{"formula": "AuClI2Rb4", "sg": "Imma", "xc": "PBEsol", "cell volume V [Å³]": 1384, "number of atoms in the cell": 32}
{"formula": "GeO4Zr", "sg": "Cmmm", "xc": "WC", "cell volume V [Å³]": 134.9, "number of atoms in the cell": 12}
{"formula": "Cl4I4NbSb", "sg": "Pmmm", "xc": "PBE+D3(BJ)", "cell volume V [Å³]": 307.9, "number of formula units Z": 1}
{"formula": "AgAu4CsRb4", "sg": "P4/mmm", "xc": "r2SCAN", "cell volume V (Z = 1) [Å³]": 359.3}
{"formula": "ordered Ba0.5Sr0.5TiO3", "sg": "P4/mmm", "xc": "PBE", "cell volume V (10 atoms) [Å³]": 126.7}
{"formula": "Al3Li2NO4", "sg": "Cmc21", "xc": "r2SCAN", "cell volume V (40 atoms) [Å³]": 402.0}
{"formula": "N2OTi2", "sg": "Cmc21", "xc": "PBE", "cell volume V [Å³]": 333.9, "number of atoms in the cell": 20}
{"formula": "AgLaMgPb2", "sg": "I-4m2", "xc": "LDA", "cell volume V [Å³]": 253.6, "number of formula units Z": 2, "volume per atom [Å³]": 25.36}